Compound & Space group & Theory & Remark & Result \\
\hline
CaSn$_2$S$_3$ & I4/mmm, no. 139 & HSE06 & - & cell volume (Z = 2) 290.3 Å³; volume per atom 24.19 Å³ \\
Sr$_2$ZrPbO$_6$ & P4/mmm, no. 123 & MACE-MPA-0 (machine-learned potential) & - & cell volume (Z = 1) 152.3 Å³ \\
Li$_7$CuFe$_2$O$_{10}$ & C2, no. 5 & r2SCAN & - & cell volume (40 atoms) 327.2 Å³ \\
Mn$_2$Ir$_4$AlSb & P4/mmm, no. 123 & r2SCAN & - & cell volume (8 atoms) 116.9 Å³ \\
Mg$_2$SnPb$_3$As$_4$ & Pm, no. 6 & HSE06 & - & cell volume (10 atoms) 262.5 Å³ \\
TiCrC$_2$ & P4/mmm, no. 123 & PBE & not the ground state & cell volume 37.55 Å³; number of atoms in the cell 4; volume per atom 9.388 Å³ \\
AgBiS2 & R3m & r2SCAN+D3(BJ) & - & cell volume (hexagonal axes, 12 atoms) 312.3 Å³ \\
Sr$_2$ZnWS$_6$ & Fm-3m, no. 225 & PET-OMat-S (machine-learned potential) & - & cell volume 898.0 Å³; number of formula units Z 4 \\
AlB4N5 & R3m & PET-MAD-S 1.6 (machine-learned potential) & - & cell volume (hexagonal axes) 202.8 Å³; number of atoms in the cell 30; volume per atom 6.759 Å³ \\
MgTiIrTl & F-43m, no. 216 & SCAN+rVV10 & - & cell volume (Z = 4) 263.0 Å³ \\
HfMn$_2$Cu$_2$Zn & Imm2, no. 44 & HSE06 & - & cell volume 160.0 Å³; number of formula units Z 2 \\
ordered Cd$_{0.75}$Hg$_{0.25}$Te & P-43m, no. 215 & BLYP & - & cell volume 312.5 Å³; number of atoms in the cell 8 \\